GaAl6As5P2 (R3m) | r2SCAN | mean atomic volume 22.2 A^3/atom
Pt4CuZn (P4/mmm) | r2SCAN | mean atomic volume 14.3 A^3/atom
Ga5PAsSb3 (R3m), +1% strain applied along the [11-20] axis | HSE06 | mean atomic volume 26.1 A^3/atom
ZnInCl3 (P1) | r²SCAN+rVV10 | mean atomic volume 26.4 A^3/atom